First-principles data

Zn$_2$IrZr (Pmmn) by r2SCAN -> mean Bader basin volume (Zr) 13.1 Å³, mean Bader basin volume (Ir) 22.6 Å³, mean Bader basin volume (Zn) 13.6 Å³
LaYCo2Si2 (P4mm) by r2SCAN -> mean Bader basin volume (La) 24.7 Å³, mean Bader basin volume (Y) 17.8 Å³, mean Bader basin volume (Co) 13.8 Å³, mean Bader basin volume (Si) 21.7 Å³
Ru$_4$Ca$_3$Sr$_3$O$_{14}$ (P1) by r2SCAN -> mean Bader basin volume (Sr) 15.4 Å³, mean Bader basin volume (Ca) 12.1 Å³, mean Bader basin volume (Ru) 10.4 Å³, mean Bader basin volume (O) 12.7 Å³
Sn$_3$AuPt$_4$Sr$_2$ (P$\bar{4}$m2) by r2SCAN -> mean Bader basin volume (Sr) 19.0 Å³, mean Bader basin volume (Pt) 26.2 Å³, mean Bader basin volume (Au) 23.1 Å³, mean Bader basin volume (Sn) 20.6 Å³
Cs$_2$TeCl$_4$F$_2$ (I4/mmm) by r²SCAN+rVV10 -> mean Bader basin volume (Cs) 37.4 Å³, mean Bader basin volume (Te) 15.5 Å³, mean Bader basin volume (Cl) 32.2 Å³, mean Bader basin volume (F) 19.7 Å³
SnRhFeTi (F$\bar{4}$3m) by r2SCAN -> mean Bader basin volume (Ti) 10.0 Å³, mean Bader basin volume (Fe) 13.8 Å³, mean Bader basin volume (Rh) 19.1 Å³, mean Bader basin volume (Sn) 17.4 Å³
Ag2Al2Se3S (C2) by r2SCAN -> mean Bader basin volume (Ag) 22.8 Å³, mean Bader basin volume (Al) 6.0 Å³, mean Bader basin volume (Se) 34.1 Å³, mean Bader basin volume (S) 29.6 Å³
HfCo12B6 (R-3m) by r2SCAN -> mean Bader basin volume (Hf) 14.2 Å³, mean Bader basin volume (Co) 10.1 Å³, mean Bader basin volume (B) 7.5 Å³
Ho2AlSi2 (Immm) by r2SCAN -> mean Bader basin volume (Ho) 17.0 Å³, mean Bader basin volume (Al) 14.6 Å³, mean Bader basin volume (Si) 25.4 Å³
ZrNaRbCl$_6$ (P$\bar{3}$1c) by r²SCAN+rVV10 -> mean Bader basin volume (Rb) 29.0 Å³, mean Bader basin volume (Na) 9.0 Å³, mean Bader basin volume (Zr) 11.7 Å³, mean Bader basin volume (Cl) 35.7 Å³
AlZnRuNi (Pmmm) by r2SCAN -> mean Bader basin volume (Ni) 13.9 Å³, mean Bader basin volume (Ru) 19.7 Å³, mean Bader basin volume (Zn) 10.9 Å³, mean Bader basin volume (Al) 5.6 Å³
Na$_3$As (P6$_3$cm) by r2SCAN -> mean Bader basin volume (Na) 11.6 Å³, mean Bader basin volume (As) 63.8 Å³
Sn$_4$Cu$_3$O$_{12}$ (Im$\bar{3}$) by r2SCAN -> mean Bader basin volume (Cu) 9.0 Å³, mean Bader basin volume (Sn) 9.9 Å³, mean Bader basin volume (O) 12.5 Å³
InAuCuPd (F$\bar{4}$3m) by r2SCAN -> mean Bader basin volume (Pd) 16.6 Å³, mean Bader basin volume (Cu) 12.6 Å³, mean Bader basin volume (Au) 19.4 Å³, mean Bader basin volume (In) 15.7 Å³
Cu$_3$B$_7$O$_{13}$Cl (F$\bar{4}$3c) by r²SCAN+U -> mean Bader basin volume (Cu) 10.4 Å³, mean Bader basin volume (B) 1.1 Å³, mean Bader basin volume (O) 11.2 Å³, mean Bader basin volume (Cl) 27.9 Å³